DFT results

Tl2TiI4Cl2 (space group C2/m)
functional: HSE06 hybrid DFT
calculated min. direct gap: 1.89 eV
calculated band-gap energy (incl. SOC): 1.64 eV
calculated minimum direct band gap with spin-orbit coupling: 1.80 eV

Mn2Ni9Zn (space group No. 123)
functional: r2SCAN meta-GGA
spectral width of the hyperbolic regime: 0.00 eV
average interband ε₂ between 800 and 2500 nm: 39

CoB (space group No. 63)
functional: HSE06 hybrid DFT
electronic density of states near the Fermi level (within about 0.4 eV): 0.184 states/eV per atom

LaNbPt2Sn2 (space group No. 31)
functional: r2SCAN meta-GGA
me* along c: 0.57 m_0
electron effective mass along the a axis: 0.92 m_0
effective electron mass in the b direction: 5.6 m_0

CuAuAl2Te4 (space group No. 82), (101) slab, outermost layer Te, subsurface Al, from the bulk band edges
functional: HSE06 hybrid DFT
surface ionization energy: 5.60 eV

FeNi9Ga2 (space group No. 123)
functional: r2SCAN meta-GGA
ε2^inter(0.5 eV): 44
ε2^inter(0.75 eV): 79
ε2^inter(1 eV): 67
ε2^inter(1.25 eV): 51
ε2^inter(1.5 eV): 40
ε2^inter(2 eV): 27

TiRu4Ge3 (space group I4/mmm)
functional: DFT (PBEsol)
remark: without LO-TO splitting
highest optical phonon frequency at Γ: 313 cm^-1

SrHg2Al2 (space group No. 139)
functional: r2SCAN meta-GGA
electronic density of states near the Fermi level (within about 0.2 eV): 0.331 states/eV per atom

Zr3O (space group No. 182)
functional: HSE06 hybrid DFT
remark: doubtful: it includes the strain energy of another functional's geometry
formation energy per atom: -1.46 eV per atom

GdCuIn (space group No. 189)
functional: r2SCAN meta-GGA
magnetisation μ0M: 1.40 T
degree of spin polarisation at the Fermi energy: -21 %

Au3Ag4In2 (space group No. 12)
functional: vdW-DF3-opt2
electronic density of states near the Fermi level (within about 0.2 eV): 0.303 states/eV per atom

ScHf4N5 (space group No. 166)
functional: r2SCAN meta-GGA
T_vis of a 10 nm film: 70 %
spectral width of the hyperbolic regime: 0.00 eV
average interband ε₂ between 800 and 2500 nm: 17